orthorhombic TeSeO4 in Cmc21 by r2SCAN+rVV10 -> net magnetic moment 0.00 μB/formula unit
tetragonal MgZn2F6 in P42/mnm by DFT (r2SCAN) -> net moment 0.00 μB per formula unit
orthorhombic Ti3Cu4Ge4 in Immm by DFT (r2SCAN) -> net magnetic moment 1.46 μB/formula unit
LiNbO3-type zinc metastannate by r2SCAN+rVV10 -> total spin moment 0.00 μB per formula unit
monoclinic CuPdBr4 in C2/m by r2SCAN+rVV10 -> net magnetic moment 0.00 μB per formula unit
Cu16GeSi7Se16S8 in Pm by r2SCANh -> net moment per formula unit 0.00 μB
orthorhombic RbNaHgCl4 in Ama2 by r2SCAN+rVV10 -> magnetic moment per formula unit 0.00 μB
Zr2WCo3AlGe2 in Pm by hybrid DFT (HSE06) (remark: another spin order may be lower) -> total magnetic moment per formula unit 3.91 μB
CoAl2F9 in P-3m1 by DFT (r2SCAN) -> net moment per formula unit 0.00 μB
rhombohedral Bi2CoFeO6 in R3 by hybrid DFT (HSE06) -> magnetic moment 0.00 μB/formula unit
orthorhombic Mn5Pd in Cmmm by DFT (r2SCAN) -> total magnetic moment 0.00 μB per formula unit
rhombohedral Ba3CaIrO6 in R-3c by DFT (r2SCAN) -> magnetic moment 1.00 μB per formula unit
triclinic Rb3Mo7S14F3 in P-1 by r2SCAN+rVV10 -> total magnetic moment per formula unit 0.00 μB
orthorhombic CoNi2V2O8 in Cmce by DFT (r2SCAN) -> magnetic moment per formula unit 0.00 μB
tetragonal ScTiFe2 in P4/mmm by DFT (r2SCAN) (remark: doubtful) -> magnetic moment 2.29 μB/formula unit
Fe3Ni13 in P-6m2 by DFT (r2SCAN) -> net magnetic moment 18.41 μB per formula unit
wolframite-type manganese molybdate in P2/c by PBE+U (remark: in its own antiferromagnetic order) -> total spin moment per formula unit 0.00 μB
cubic RhFe7 in Fm-3m by DFT (LDA) (remark: another spin order may be lower) -> total magnetic moment 16.92 μB/formula unit
Ni2Pt3 in P-1 by DFT (r2SCAN) -> magnetic moment 2.88 μB/formula unit
hexagonal ScNiSn in P-62m by DFT (r2SCAN) -> net magnetic moment 0.00 μB per formula unit
Pt3Mn4 in R3 by DFT (r2SCAN) (remark: not the ground state) -> net magnetic moment per formula unit 16.79 μB
monoclinic GaRuO3 in P2/c by DFT (r2SCAN) -> net magnetic moment 0.00 μB per formula unit
rhombohedral Ca3Ga2O6 in R-3m by r2SCAN+rVV10 -> net moment 0.00 μB per formula unit
monoclinic FeGaI6 in Cm by HSE06+D3 (remark: another spin order may be lower) -> total magnetic moment 5.00 μB/formula unit
tetragonal Th2HgTe in I4/mmm by r2SCAN+rVV10 -> magnetic moment per formula unit 0.00 μB
hexagonal UGa in P-6m2 by DFT (PBEsol) (remark: doubtful) -> net magnetic moment 0.40 μB/formula unit
orthorhombic ScTi4N5 in Immm by DFT (r2SCAN) -> magnetic moment 0.00 μB/formula unit
orthorhombic CsLi2TaS4 in Ama2 by DFT (PBE) -> total spin moment 0.00 μB per formula unit
tetragonal Ca3LaSbTe3 in P4/nmm by DFT (r2SCAN) -> total spin moment per formula unit 0.00 μB
wurtzite beryllium sulphide in P63mc by DFT (r2SCAN) -> total spin moment per formula unit 0.00 μB
BaTaO3Br in Cmc21 by DFT (r2SCAN) -> net magnetic moment 0.00 μB per formula unit
orthorhombic ScPtAl2 in Cmcm by DFT (r2SCAN) -> magnetic moment 0.00 μB/formula unit